Computed values

Crystal & Symmetry & Functional & Remark & Result \\
\hline
MnFe$_6$Ga & No. 187 & PBEsol & doubtful & shear sound speed (polycrystalline) 3.485 km s⁻¹; Debye temperature from elastic constants 521.4 K \\
KAuICl & No. 160 & optPBE-vdW & doubtful: it relaxed to a cell whose proportions differ from the given one's by over 8% & orientationally averaged effective hole mass (harmonic average) 1.607 m0 \\